We ran r2SCAN+rVV10 on C26H14F4I2N6 (P-1) and found that its C–H nearest-neighbor distance is 1.08 Å, its dNN(N–N) is 1.31 Å, its C–F nearest-neighbor distance is 1.34 Å, its C–N nearest-neighbor distance is 1.34 Å, its dNN(C–C) is 1.36 Å and its C–I nearest-neighbor distance is 2.09 Å. When Ca3PI3 (I4_132) is calculated with r2SCAN+rVV10, the Ca–P nearest-neighbor distance is 2.87 Å and the Ca–I nearest-neighbor distance is 3.15 Å. We ran r²SCAN on intermetallic Sc5Mg2Ir2In (P4/mbm) and found that its Sc–Ir nearest-neighbor distance is 2.60 Å, its Sc–In nearest-neighbor distance is 3.05 Å and its Mg–Ir nearest-neighbor distance is 3.14 Å. When intermetallic Ni2Pd9Bi (P4/mmm) is calculated with r²SCAN, the Ni–Pd nearest-neighbor distance is 2.68 Å, the dNN(Pd–Pd) is 2.70 Å and the Pd–Bi nearest-neighbor distance is 2.80 Å. We ran r2SCAN+rVV10 on K2TcBrCl5 (I4mm) and found that its Tc–Cl nearest-neighbor distance is 2.36 Å, its Tc–Br nearest-neighbor distance is 2.50 Å and its K–Br nearest-neighbor distance is 3.46 Å. When Rb2Sc2ZrS6 (rubidium scandium zirconium sulfide) (C2/m) is calculated with r2SCAN+rVV10, the Zr–S nearest-neighbor distance is 2.57 Å, the Sc–S nearest-neighbor distance is 2.59 Å and the Rb–S nearest-neighbor distance is 3.27 Å. We ran r²SCAN on HfTa5Mn6 (Cmmm) and found that its Ta–Mn nearest-neighbor distance is 2.62 Å and its Hf–Mn nearest-neighbor distance is 2.67 Å. When Cd(NH2)I (Pmma) is calculated with r2SCAN+rVV10, the N–H nearest-neighbor distance is 1.02 Å, the Cd–N nearest-neighbor distance is 2.14 Å and the H–I nearest-neighbor distance is 2.92 Å. We ran r²SCAN on Ag4GeP10 (R3m) and found that its dNN(P–P) is 2.16 Å, its Ag–P nearest-neighbor distance is 2.42 Å and its Ge–P nearest-neighbor distance is 2.62 Å. When RbTl3F6 (rubidium thallium fluoride) (P2_1/c) is calculated with r²SCAN, the Tl–F nearest-neighbor distance is 2.17 Å and the Rb–F nearest-neighbor distance is 2.75 Å. We ran r²SCAN on RbSc(SeO4)2 (P-3) and found that its Se–O nearest-neighbor distance is 1.61 Å, its Sc–O nearest-neighbor distance is 2.09 Å and its Rb–O nearest-neighbor distance is 3.10 Å. When Ni2PdCuN (nickel palladium copper nitride) (P4/mmm) is calculated with r²SCAN, the Ni–N nearest-neighbor distance is 1.87 Å, the Cu–N nearest-neighbor distance is 1.95 Å and the Pd–Cu nearest-neighbor distance is 2.64 Å. We ran r2SCAN+rVV10 on NaMgNpBr6 (sodium magnesium neptunium bromide) (P-31c) and found that its Mg–Br nearest-neighbor distance is 2.68 Å, its Np–Br nearest-neighbor distance is 2.90 Å and its Na–Br nearest-neighbor distance is 2.97 Å. We ran r²SCAN on intermetallic SrRh2Zn2 (I4/mmm) and found that its Rh–Zn nearest-neighbor distance is 2.50 Å and its Sr–Zn nearest-neighbor distance is 3.23 Å. We ran r²SCAN on Ca3Th2UN6 (calcium thorium uranium nitride) (C2/m) and found that its U–N nearest-neighbor distance is 2.32 Å, its Th–N nearest-neighbor distance is 2.48 Å and its Ca–N nearest-neighbor distance is 2.56 Å. We ran r²SCAN on LaSF (P6_3/mmc) and found that its La–F nearest-neighbor distance is 2.49 Å and its La–S nearest-neighbor distance is 2.89 Å.